| crystal | space group | theory | remark | result |
|---|---|---|---|---|
| tetragonal GeTi2C2Sn | I-4m2 | PET-OMat-S (machine-learned potential) | - | conventional cell volume 208.5 Å³; number of atoms in the cell 12 |
| monoclinic ZnCd3Se2STe | Pm | Stillinger-Weber (force field) | - | unit cell volume 216.3 Å³; number of formula units Z 1 |
| cubic TiSi | Fm-3m | LDA | - | volume of the unit cell (8 atoms) 125.0 Å³ |
| orthorhombic WVO4 | Cmmm | MACE-MPA-0 (machine-learned potential) | doubtful: it relaxed to a cell whose proportions differ from the given one's by over 8% | unit cell volume 138.6 Å³; number of formula units Z 2; volume per atom 11.55 Å³ |
| orthorhombic V72CuGe23N24 | Fmm2 | r2SCAN | - | conventional cell volume 5640 Å³; number of formula units Z 4; volume per atom 11.75 Å³ |
| orthorhombic VFe4 | Fmmm | r2SCAN | - | unit cell volume (Z = 4) 236.0 Å³ |
| NaLiZnSe2 | C2/m | SevenNet-l3i5 (machine-learned potential) | - | volume of the unit cell (Z = 4) 458.9 Å³ |
| orthorhombic TaIrSi2 | Pmc21 | r2SCAN | - | volume of the unit cell (Z = 2) 116.0 Å³ |
| Y6CrGe2S14 | P1 | r2SCAN | - | cell volume V 486.4 Å³; number of formula units Z 1 |
| RbY2TlS4 | P-6m2 | LDA | - | conventional cell volume (Z = 1) 198.3 Å³ |
| monoclinic Sn4S3O3 | Cm | r2SCAN+rVV10 | - | volume of the conventional unit cell (Z = 2) 417.2 Å³ |
| GeO | Imm2 | r2SCAN+rVV10 | - | cell volume V (Z = 4) 158.6 Å³ |
| orthorhombic Mg2ZnO3 | Immm | rigid-ion Morse (force field) | - | volume of the unit cell (12 atoms) 112.4 Å³; volume per atom 9.367 Å³ |
| monoclinic Cu2In2S3Te | C2 | PBEsol | - | cell volume V 363.7 Å³; number of formula units Z 2 |
| Ca8P5 | Amm2 | r2SCAN+rVV10 | - | unit cell volume (Z = 2) 656.8 Å³ |
| P | P42/mnm | MACE-MPA-0+D3(BJ) (machine-learned potential) | doubtful: it relaxed to a cell whose proportions differ from the given one's by over 8% | unit-cell volume 64.92 Å³; number of atoms in the cell 4; volume per atom 16.23 Å³ |
| trigonal Mg2Al2Se3Te2 | P-3m1 | PBEsol+D3(BJ) | - | cell volume 225.6 Å³; number of atoms in the cell 9 |
| trigonal ZrMoCN | P3m1 | PET-MAD-S 1.6 (machine-learned potential) | - | cell volume 46.91 Å³; number of atoms in the cell 4; volume per atom 11.73 Å³ |
| monoclinic RuRhFe2P4 | Pm | MACE-MPA-0 (machine-learned potential) | - | cell volume (8 atoms) 100.1 Å³ |
| W2Si | I4/mcm | r2SCAN | - | volume of the conventional unit cell (12 atoms) 172.9 Å³ |
| ZnCd4Se5 | I-4 | PET-OMAD-S (machine-learned potential) | - | volume of the conventional unit cell 537.3 Å³; number of formula units Z 2 |
| triclinic InGa2Al3As2P4 | P1 | PET-MAD-S 1.6 (machine-learned potential) | - | volume of the conventional unit cell (12 atoms) 263.9 Å³ |
| Ce2TiAlO6 | R-3 | MACE-MPA-0 (machine-learned potential) | - | conventional cell volume (hexagonal axes) 345.2 Å³; number of formula units Z 3 |
| tetragonal Ag4Cu | P4/mmm | r2SCAN+rVV10 | - | cell volume V 158.1 Å³; number of atoms in the cell 10 |
| tetragonal MgTi2Pt3 | P4/mmm | EAM (force field) | doubtful: it relaxed to a cell whose proportions differ from the given one's by over 8% | conventional cell volume 99.53 Å³; number of formula units Z 1 |
| NbMn2 | P63/mmc | r2SCAN | - | unit cell volume (Z = 4) 176.6 Å³ |
| monoclinic Li3BaMg | C2 | r2SCAN | - | volume of the conventional unit cell (30 atoms) 908.7 Å³ |
| Si3GeSn2 | Imm2 | PBEsol | - | unit-cell volume 298.6 Å³; number of atoms in the cell 12 |
| Rh3Ru5 | P2/m | PBEsol | - | unit cell volume (8 atoms) 107.4 Å³ |
| orthorhombic Pb3HfZr2O9 | Cmmm | LDA | - | cell volume V 414.9 Å³; number of formula units Z 2 |
| hexagonal YRu3Si2 | P6/mmm | MACE-MPA-0 (machine-learned potential) | - | cell volume V 97.92 Å³; number of atoms in the cell 6 |
| Hf4SbC2As | P-6m2 | MACE-MPA-0 (machine-learned potential) | - | unit-cell volume (Z = 1) 132.4 Å³; volume per atom 16.55 Å³ |